compound	space group	functional	result
C6H8Cl2F3N3	No. 63	r2SCAN+rVV10	electron density-of-states effective mass 7.8 m_0; N_C (300 K) 5.4e+20 per cm³; energy of the next conduction band above the lowest one 0.14 eV; hole mass 1.3 m_0; m_h* (DOS) 2.7 m_0; valence band effective density of states N_v at 300 K 1.1e+20 per cm³
Nowotny–Juza ZnLiP	-	r²SCAN	electron density-of-states effective mass 0.73 m_0; N_C (300 K) 1.6e+19 per cm³; energy of the next conduction band above the lowest one 1.12 eV; hole mass 0.38 m_0; m_h* (DOS) 1.4 m_0; valence band effective density of states N_v at 300 K 4e+19 per cm³
TmDy2Rb3Te6	No. 12	r2SCAN+rVV10	electron density-of-states effective mass 1.3 m_0; N_C (300 K) 3.8e+19 per cm³; energy of the next conduction band above the lowest one 0.24 eV; hole mass 0.52 m_0; m_h* (DOS) 1.1 m_0; valence band effective density of states N_v at 300 K 2.7e+19 per cm³
Mg2Cr2O7	C2/m	r2SCAN+U	electron density-of-states effective mass 2.4 m_0; N_C (300 K) 9.5e+19 per cm³; energy difference from the first conduction band to the next with the same spin 0.04 eV; separation between E_c↑ and E_c↓ 1.28 eV; hole mass 4.8 m_0; m_h* (DOS) 4.7 m_0
AgGdS2	No. 92	r²SCAN	electron density-of-states effective mass 7.2 m_0; N_C (300 K) 4.8e+20 per cm³; energy difference from the first conduction band to the next with the same spin 0.00 eV; hole mass 1.4 m_0; m_h* (DOS) 2.4 m_0; valence band effective density of states N_v at 300 K 9.5e+19 per cm³
Ti3Cu2P6TeO24	No. 146	r²SCAN	electron density-of-states effective mass 21 m_0; N_C (300 K) 2.4e+21 per cm³; energy of the next conduction band above the lowest one 0.01 eV; hole mass 44 m_0; m_h* (DOS) 28 m_0; valence band effective density of states N_v at 300 K 3.7e+21 per cm³
InGeF7	P21	r²SCAN	electron density-of-states effective mass 0.45 m_0; N_C (300 K) 7.5e+18 per cm³; energy of the next conduction band above the lowest one 2.71 eV; hole mass 11 m_0; m_h* (DOS) 9.5 m_0; valence band effective density of states N_v at 300 K 7.4e+20 per cm³
Tl2NpPuS4	P2/m	r2SCAN+rVV10	electron density-of-states effective mass 8.2 m_0; N_C (300 K) 5.9e+20 per cm³; energy difference from the first conduction band to the next with the same spin 0.06 eV; hole mass 1.1 m_0; m_h* (DOS) 2.1 m_0; valence band effective density of states N_v at 300 K 7.5e+19 per cm³
MgK2S2	No. 72	r2SCAN+rVV10	electron density-of-states effective mass 0.33 m_0; N_C (300 K) 4.8e+18 per cm³; energy of the next conduction band above the lowest one 1.44 eV; hole mass 2.4 m_0; m_h* (DOS) 3.6 m_0; valence band effective density of states N_v at 300 K 1.7e+20 per cm³
C11H17N5O5	No. 5	r2SCAN+rVV10	electron density-of-states effective mass 9.5 m_0; N_C (300 K) 7.3e+20 per cm³; energy of the next conduction band above the lowest one 0.12 eV; hole mass 8.1 m_0; m_h* (DOS) 6.9 m_0; valence band effective density of states N_v at 300 K 4.6e+20 per cm³
MgGa2Te3Se	P1	r2SCAN+rVV10	electron density-of-states effective mass 0.47 m_0; N_C (300 K) 8e+18 per cm³; energy of the next conduction band above the lowest one 0.08 eV; hole mass 0.75 m_0; m_h* (DOS) 2.6 m_0; valence band effective density of states N_v at 300 K 1e+20 per cm³
Zn4B6O12Se	No. 217	r²SCAN	electron density-of-states effective mass 0.48 m_0; N_C (300 K) 8.3e+18 per cm³; energy of the next conduction band above the lowest one 1.94 eV; hole mass 4.0 m_0; m_h* (DOS) 9.8 m_0; valence band effective density of states N_v at 300 K 7.7e+20 per cm³
RuGaSr4O8	No. 65	r²SCAN	electron density-of-states effective mass 5.8 m_0; N_C (300 K) 3.5e+20 per cm³; energy difference from the first conduction band to the next with the same spin 0.00 eV; hole mass 4.6 m_0; m_h* (DOS) 7.8 m_0; valence band effective density of states N_v at 300 K 5.5e+20 per cm³
SiOF2	Pbcm	r2SCAN+rVV10	electron density-of-states effective mass 0.57 m_0; N_C (300 K) 1.1e+19 per cm³; energy of the next conduction band above the lowest one 2.53 eV; hole mass 2.5 m_0; m_h* (DOS) 6.3 m_0; valence band effective density of states N_v at 300 K 3.9e+20 per cm³
C15H15AsMoO3Si	P-1	r2SCAN+rVV10	electron density-of-states effective mass 8.5 m_0; N_C (300 K) 6.2e+20 per cm³; energy of the next conduction band above the lowest one 0.08 eV; hole mass 25 m_0; m_h* (DOS) 11 m_0; valence band effective density of states N_v at 300 K 9.7e+20 per cm³
YCe2Li3Se6	No. 12	r²SCAN	electron density-of-states effective mass 1.7 m_0; N_C (300 K) 5.5e+19 per cm³; energy difference from the first conduction band to the next with the same spin 0.07 eV; m_h* (DOS) 36 m_0; valence band effective density of states N_v at 300 K 5.4e+21 per cm³; energy separation to the next valence band of the same spin 1.32 eV
UTl3F8	No. 139	r2SCAN+U	electron density-of-states effective mass 21 m_0; N_C (300 K) 2.4e+21 per cm³; energy difference from the first conduction band to the next with the same spin 0.00 eV; separation between E_c↑ and E_c↓ 0.74 eV; hole mass 4.0 m_0; m_h* (DOS) 4.2 m_0
InAc2TbO6	No. 14	r²SCAN	electron density-of-states effective mass 0.36 m_0; N_C (300 K) 5.4e+18 per cm³; energy of the next conduction band above the lowest one 0.89 eV; hole mass 1.6 m_0; m_h* (DOS) 1.4 m_0; valence band effective density of states N_v at 300 K 4.3e+19 per cm³
RhHgRbF6	No. 149	r²SCAN	electron density-of-states effective mass 1.1 m_0; N_C (300 K) 2.8e+19 per cm³; energy of the next conduction band above the lowest one 0.88 eV; hole mass 45 m_0; m_h* (DOS) 37 m_0; valence band effective density of states N_v at 300 K 5.6e+21 per cm³
PaCaLiF8	No. 82	r²SCAN	electron density-of-states effective mass 45 m_0; N_C (300 K) 7.6e+21 per cm³; energy of the next conduction band above the lowest one 0.04 eV; hole mass 12 m_0; m_h* (DOS) 23 m_0; valence band effective density of states N_v at 300 K 2.8e+21 per cm³
MnMg4Te4Se	No. 82	r2SCAN+rVV10	electron density-of-states effective mass 1.5 m_0; N_C (300 K) 4.7e+19 per cm³; energy difference from the first conduction band to the next with the same spin 0.00 eV; hole mass 2.8 m_0; m_h* (DOS) 6.6 m_0; valence band effective density of states N_v at 300 K 4.2e+20 per cm³
Sr2AgPuO6	C2/m	r²SCAN	electron density-of-states effective mass 4.7 m_0; N_C (300 K) 2.6e+20 per cm³; energy difference from the first conduction band to the next with the same spin 0.03 eV; hole mass 5.2 m_0; m_h* (DOS) 7.7 m_0; valence band effective density of states N_v at 300 K 5.4e+20 per cm³
CrW3P6O24	No. 1	r2SCAN+U	electron density-of-states effective mass 3.9 m_0; N_C (300 K) 2e+20 per cm³; energy difference from the first conduction band to the next with the same spin 0.07 eV; separation between E_c↑ and E_c↓ 0.50 eV; hole mass 17 m_0; m_h* (DOS) 6.1 m_0
CoRb2I4	No. 11	r2SCAN+U+rVV10	electron density-of-states effective mass 9.4 m_0; N_C (300 K) 7.2e+20 per cm³; energy difference from the first conduction band to the next with the same spin 0.02 eV; hole mass 3.1 m_0; m_h* (DOS) 4.7 m_0; valence band effective density of states N_v at 300 K 2.5e+20 per cm³